Formula & Space group & Method & Remark & Result \\
\hline
Li3PSeS3 & Cm & PBE & - & unit cell volume (Z = 2) 330.9 Å³; volume per atom 20.68 Å³ \\
CsMnVF6 & P312 & PBEsol & - & unit cell volume (Z = 1) 166.7 Å³; volume per atom 18.52 Å³ \\
titanium tungsten nitride TiWN2 & P3m1 & MACE-MPA-0 (machine-learned potential) & doubtful: it relaxed to a cell whose proportions differ from the given one's by over 8% & unit cell volume (8 atoms) 93.96 Å³; volume per atom 11.75 Å³ \\
hcp Zn & P63/mmc & PBE+D3 & - & unit cell volume (2 atoms) 28.40 Å³; volume per atom 14.20 Å³ \\
Cd4HgS2Te3 & Cm & Stillinger-Weber (force field) & - & unit cell volume 600.3 Å³; number of formula units Z 2 \\
niobium molybdenum tungsten sulfide Nb2MoWS8 & Pmm2 & rVV10 & - & unit cell volume 232.1 Å³; number of formula units Z 1 \\
HgTe & F-43m & r²SCAN+D3(BJ)+SOC & - & unit cell volume (Z = 4) 275.8 Å³; volume per atom 34.48 Å³ \\
Ti5VNiPd intermetallic & Pmm2 & r²SCAN+SOC & - & unit cell volume (Z = 1) 119.9 Å³ \\
GaCrP & P-62m & PBEsol & - & unit cell volume (Z = 3) 114.9 Å³ \\
BaSrZnWO6 & F-43m & r2SCAN & - & unit cell volume 519.6 Å³; number of formula units Z 4; volume per atom 12.99 Å³ \\
tetragonal perovskite SrSnO3 & - & r2SCAN & - & unit cell volume 266.4 Å³; number of formula units Z 4 \\
In3Al3N4As2 & P3m1 & r2SCAN & - & unit cell volume 201.5 Å³; number of formula units Z 1 \\
silver iron molybdenum oxide AgFeMo2O8 & P2/c & r²SCAN+U & - & unit cell volume (Z = 2) 284.9 Å³ \\
RhCo intermetallic & R-3m & MACE-MPA-0 (machine-learned potential) & - & unit cell volume (hexagonal axes) 77.76 Å³; number of atoms in the cell 6 \\
CsAcTe2 & P63/mmc & r2SCAN & - & unit cell volume (Z = 2) 373.0 Å³ \\
Hf3Zr13 intermetallic & Amm2 & r2SCAN & - & unit cell volume 745.0 Å³; number of formula units Z 2; volume per atom 23.28 Å³ \\